Calculated properties

We ran rev-vdW-DF2 on Ti6AuPd (space group Pm-3) and found that its cell volume V is 128.5 Å³ and its number of formula units Z is 1.

We ran DFT (PBEsol) on CsBiF4 (space group R-3m) and found that its conventional cell volume (hexagonal axes) is 352.0 Å³ and its number of atoms in the cell is 18.